First-principles data

Q: What does PBEsol give for Zr₈Au (I4/mmm)?
A: The mean atomic volume is 21 Å^3/atom.

Q: What does r2SCAN0 give for ScZrNbSi₃O₁₂ (I4₁md)?
A: The computed minimum vertical gap between the valence and conduction bands is 5.58 eV, the computed electronic band gap E_g with SOC included is 5.37 eV, the density is 4.48 g/cm^3 and the energy relative to the most stable decomposition products is 46 meV per atom.

Task: estimate the HSE06 result for KTlSiSe₃ (C2/m).
Answer: computed electronic band gap 2.4 eV

Task: estimate the r2SCAN result for KYP2O7 (Cmcm).
Answer: splitting of the top two valence bands 0.00 eV

Q: What does r2SCAN give for Sc₃Ir₇Si₄ (C2/m)?
A: The bulk modulus B_0 is 225 GPa.

Task: estimate the PBEsol result for GaAlP2 (R3m).
Answer: enthalpy of formation -0.5 eV/atom

Q: What does r2SCAN give for LaNi₄Ga (P6̄m2)?
A: The mean atomic volume is 15 Å^3/atom.

Q: What does r2SCAN give for Y₂Ir₂Al₃ (C2/m)?
A: The nearest-neighbour bond length d(Ir–Al) is 2.54 Å and the nearest-neighbour bond length d(Y–Ir) is 2.95 Å.

Q: What does r2SCAN+rVV10 give for AuGe₃Te₄ (Imm2)?
A: The density of states at the Fermi level with spin-orbit coupling is 0.30 per eV per atom.

Q: What does HISS give for LiMgPtSn (F-43m)?
A: The electronic density of states near the Fermi level (within about 0.2 eV) is 0.223 states/eV per atom and the Fermi-surface average of v_F is 11.81 10⁵ m/s.

Task: estimate the r2SCAN+rVV10 result for the (010) facet of Sr₃ScSb₃ (P2₁/c) (top layer Sb, then Sr, half a plane of Sr, half a plane of Sr and ScSb₂, from the bulk band edges).
Answer: surface ionization energy 4.0 eV

Q: What does r2SCAN+U give for BaSr₂CrF₈ (P1̄)?
A: The shear modulus is 25.2 GPa, the Young's modulus E is 64.6 GPa, the Poisson's ratio (μ) is 0.28, the density is 4.34 g/cm^3, the modulus of hydrostatic compression is 49.1 GPa and the elastic anisotropy index Aᵁ is 0.23.